Computed values

Compound; Method; Remark; Theoretical energy gap of the insulator [eV]
Ta0.6Hf0.4O2.3/ML MoS2 interface; dielectric-dependent PBE0; "a learned potential made the glass; this method failed its lab check"; 5.632
Ti0.6Al0.4O1.8/Ge interface; dielectric-dependent PBE0; "a learned potential made the glass; this method failed its lab check"; 5.346
B0.9Si0.1O1.55/Ge7Sn interface; dielectric-dependent PBE0; "a learned potential made the glass; this method failed its lab check"; 10.651
amorphous Hf2La2O7 on Si; dielectric-dependent PBE0; "a learned potential made the glass; this method failed its lab check"; 5.767
Sc0.9Lu0.1O1.5/ML WS2 interface; dielectric-dependent PBE0; "a learned potential made the glass; this method failed its lab check"; 5.892
Sn0.6Zr0.4O2/4H-SiC interface; dielectric-dependent PBE0; a learned potential made the glass; 4.272